DFT results

Crystal  Space group  Method  Remark  Magnetic moment per formula unit [μB]
orthorhombic Hg3Cl2 (mercury chloride)  Fdd2  r2SCAN+D4  -  0.00
cubic Li2FeSi (lithium iron silicide)  F-43m  r2SCAN  -  0.00
tetragonal intermetallic NbCrIr6  P4/mmm  PBEsol  another spin order may be lower  1.26
cubic Mg4Sb2Te  Fd-3m  PBE  -  0.00
La2CH2  P-3m1  PBE  -  0.00
trigonal FeGa2F9 (iron gallium fluoride)  P-3m1  HSEsol  -  0.00
trigonal YCd2AsSe2  P-3m1  r2SCAN+rVV10  -  0.00
hexagonal intermetallic Re7Pt  P-6m2  r2SCAN  -  0.00